First-principles data

r²SCAN run on fluorite-type americium(IV) oxide finished: real part of the relative permittivity at 633 nm = 0.66, imaginary permittivity ε″ at 633 nm = 1.7
r²SCAN run on amorphous Al0.55Hf0.26Sr0.19O0.659N0.584 (remark: a learned potential made the glass) finished: static relative permittivity ε_r = 14.2
r²SCAN run on LaRh2P2 (P4/nmm) finished: shear modulus = 72.7 GPa, modulus of elasticity = 190 GPa, negative ratio of transverse to axial strain = 0.30, crystallographic density D_x = 7.96 g/cm³, bulk modulus of elasticity = 162 GPa, universal anisotropic index = 0.13
HSE run on rhombohedral TeSe3 (R-3c) finished: average volume per atom = 24.2 Å³/atom
HSE run on tetragonal EuNi4Sb2 (I4/mcm) (remark: doubtful: it includes the strain energy of another functional's geometry) finished: relative total energy (R-3m phase taken as zero) = -29.46 meV per atom
DFT-LDA run on monoclinic Mg3SnSSe3 (Cm) finished: calculated lowest direct bandgap = 2.006 eV
r²SCAN run on (010)-oriented monoclinic NiZn3 surface (Cm), non-spin-polarized finished: specific surface energy = 1.45 J/m²
r²SCAN run on Ca4Nb2O9 (P21/c) finished: specific heat c_v at 298 K = 0.602 J g⁻¹ K⁻¹
r2SCAN+rVV10 run on cubic TiN(100) on a rhombohedral GeTe(11-20) substrate finished: smallest cross-interface atomic separation = 2.82 Å, interfacial dipole shift = -1.48 eV
r2SCAN+rVV10 shifted to the HSE06 gap run on trigonal NaAgOsBr6 (P-31c) finished: refractive index in the long-wavelength limit = 2.57, high-frequency dielectric constant = 6.61, real part of the complex refractive index at 589 nm = 2.52, birefringence Δn at long wavelengths = 0.220, birefringence at 589 nm = 0.816, absorption threshold for vertical transitions at α = 1 μm⁻¹ = 1.32 eV
r2SCAN+DMFT at 600 K with a fixed double counting run on Co20Al3B6 (Fm-3m) finished: magnetic-ion contribution to the states at the poorer edge of the DMFT gap (0 if there is no gap or a wide band sets it) = 0.00 %, DMFT average long-lived local moment per Co atom = 0.35 μ_B
r2SCAN with HSE06 band edges run on tetragonal Cu2InBSe4 (I-4), point defect Se_B finished: N_unpaired (q = +1) = 0.00, N_unpaired (q = 0) = 1, N_unpaired (q = -1) = 0.00, N_unpaired (q = -2) = 1, N_unpaired (q = -3) = 0.00
r²SCAN run on Li2IrIn8 (P4/mmm) finished: total magnetic moment per atom = 0.00 μB per atom
vdW-DF-cx run on orthorhombic Sr2PtZn3Ga4 (C222), point defect Au_Zn (5-fold site), site fraction 1/9 finished: density of states within about 0.4 eV of the Fermi energy = 0.427 states/eV per atom
r²SCAN run on Ca6RhAu2 (P-62m) finished: visible light transmittance of a 10 nm film = 38 %, spectral width of the indefinite-permittivity range = 0.00 eV, ⟨ε_2^inter⟩ (800–2500 nm) = 37
r²SCAN run on orthorhombic SrFeZr2N4 (Cmcm) finished: elastic tensor component C44 = 83.5 GPa, elastic tensor component C55 = 96.3 GPa, elastic tensor component C66 = 105 GPa
r2SCAN+rVV10 run on triclinic AgHgI2 (P-1) finished: bulk modulus K = 17 GPa
r²SCAN run on tetragonal Ti2Mn3Al (P4/mmm) finished: formation enthalpy = -0.21 eV/atom
revPBE run on wurtzite indium mononitride (P6_3mc) finished: bulk modulus K = 115 GPa; vs measured: bulk modulus = 125.5 GPa (wurtzite, fitted with unusually high pressure derivative 12.7, angle-dispersive X-ray diffraction)
r²SCAN run on orthorhombic ThMoB4 (Cmmm) finished: mean Mo spin moment together with the spin it induces in its surroundings = 0.34 μ_B
r²SCAN run on trigonal Rb3YSb2O6 (P-3m1) finished: density of states effective mass for electrons = 1.5 m0, effective density of states for electrons at T = 300 K = 4.4e+19 cm^-3, spacing of the two lowest CBs = 0.85 eV, hole effective mass = 1.3 m0, effective hole mass for density of states calculations = 1.2 m0, valence band effective density of states N_v at 300 K = 3.3e+19 cm^-3
r²SCAN run on sodalite-type C4A3 finished: average phonon frequency of the Ca atoms = 218 1/cm, average phonon frequency of the Al atoms = 491 1/cm, average phonon frequency of the O atoms = 468 1/cm
r²SCAN run on Y2S2Se (Immm), on the lattice of Bi2S2Se (remark: doubtful) finished: m_h* (harmonic average over directions) = 0.791 m0
r2SCAN+rVV10 run on amorphous 70.9In2O3·17.1SnO2·12SiO2 (remark: a learned potential made the glass) finished: dens. = 6.594 g/cm³, modulus of elasticity = 107.700 GPa, average cation coordination number = 5.537, average distance between bonded atoms = 2.124 Å, formation energy E_f = -1.877 eV/atom